Calculated properties

Task: estimate the DFT (r2SCAN) result for tetragonal YNiIn5 [P4/mmm].
Answer: unscreened intraband plasma energy 5.35 eV, lowest unscreened intraband plasma energy over electric-field directions 4.31 eV, first (lowest) plasmon energy 12.35 eV, −ε′/ε″ (633 nm) 0.14, absorptance averaged over the solar spectrum in the opaque limit 35 % and visible light transmittance of a 10 nm film 15 %

Task: estimate the DFT (r2SCAN) result for ZrNbGe [Pnma].
Answer: unscreened intraband plasma energy 3.00 eV, lowest unscreened intraband plasma energy over electric-field directions 2.50 eV, first (lowest) plasmon energy 18.54 eV, absorptance averaged over the solar spectrum in the opaque limit 45 %, visible light transmittance of a 10 nm film 23 % and energy width ΔE of the hyperbolic window 0.00 eV